Task: estimate the DFT-r2SCAN result for MgPt2Zn (No. 139).
Answer: unscreened plasma energy of free electrons 7.29 eV, least unscreened plasma energy over polarisations 6.62 eV, lowest plasmon 16.11 eV, plasmonic quality −ε1/ε2 at 633 nm 0.43, sunlight absorbed by an opaque piece 34 % and daylight through a 10 nm film 29 %

Task: estimate the DFT-r2SCAN result for Zr6RuGe2 (No. 189).
Answer: field gradient Vzz (Ru) 12.5 ×10²¹ V/m², field gradient's asymmetry (Ru) 0.00, quadrupole coupling size (Ru) 139 MHz, highest NQR line (Ru) 41.8 MHz, field gradient Vzz (Ge) 5.22 ×10²¹ V/m² and field gradient's asymmetry (Ge) 0.00

Task: estimate the r2SCAN+U+rVV10 result for C12H18MnO14S2 (P-1).
Answer: mean Bader charge (Mn) 1.62 e, mean Bader charge (H) 0.53 e, mean Bader charge (C) 0.49 e, mean Bader charge (O) -1.27 e and mean Bader charge (S) 0.34 e

Task: estimate the DFT (LDA) result for BaCa2Zn2CdSn (R3m) (remark: doubtful: it includes the strain energy of another functional's geometry).
Answer: energy of formation -0.3 eV per atom

Q: What does DFT-HSE06 give for a nitrogen-for-oxygen substitution (NO) in YAP (YAlO3) (site 8d at 0.21 0.54 0.71) (remark: further charges may be stable)?
A: The zero phonon line (electron capture at charge 0) is 5.07 eV, the relaxation energy (electron capture at charge 0) is 1.17 eV, the mean phonon energy (electron capture at charge 0) is 69 meV, the lower bound on the Huang Rhys factor (electron capture at charge 0) is 16.8, the classical barrier to nonradiative capture (electron capture at charge 0) is 3.26 eV and the emission peak if radiative (electron capture at charge 0) is 3.90 eV.

Task: estimate the DFT-HSE06 result for Li2Si4O9 (No. 37).
Answer: computed band gap 7.3 eV

Task: estimate the AMSET without the carriers' screening of phonons (r2SCAN's bands fitted to HSE06's, with spin-orbit coupling) result for Ag2GeTeSe2 (Cmc21) (temperature: 600, bands: hse06, carriers: holes, doping: 19).
Answer: mobility of holes at 600 K by AMSET 35 cm²/(V s), mobility of holes at 600 K by AMSET along the second-best axis 26 cm²/(V s), share of polar phonons in the pure crystal's scattering of holes at 600 K 91 %, rate at which polar phonons scatter holes in the pure crystal at 600 K 80.0 per ps, mobility with 10¹⁹ holes per cm³ at 600 K by AMSET 27 cm²/(V s) and conductivity with 10¹⁹ holes per cm³ at 600 K by AMSET 44 S/cm

Task: estimate the HSE06 + spin-orbit coupling result for conduction electrons in Ba2YInSe5 (No. 36).
Answer: highest power factor over relaxation time (with a coefficient of at least 100 microvolt per K, 600 K) 7.3 ×10¹⁰ W/(m K² s)

Q: What does evGW0@PBEsol give for In3BP3Sb (No. 38)?
A: The computed smallest direct gap is 0.762 eV.

Task: estimate the r2SCAN shifted to the HSE06 gap + spin-orbit coupling result for Ca2PbSnCl8 (No. 10).
Answer: onset of direct absorption at 1 per μm 3.88 eV, computed onset above band gap 0.33 eV, onset of direct absorption at 10 per μm 4.49 eV, direct absorption at 589 nm 0.00 per μm and efficiency of an ideal solar cell 0.5 μm thick by direct absorption 0.2 %

Q: What does r2SCAN+rVV10 give for Ag3CuCl4 (No. 121)?
A: The energy above hull is 64 meV/atom, the cohesive energy is 2.96 eV/atom and the density is 5.30 g/cm³.

Q: What does r2SCAN+U give for GaCrSbO6 (No. 102) (at 300 K)?
A: The cubic forces at classical thermal displacements percent of harmonic is 13, the four phonon percent of heat carrying phonons scattering is 3 and the tunnelling percent of conductivity is 3.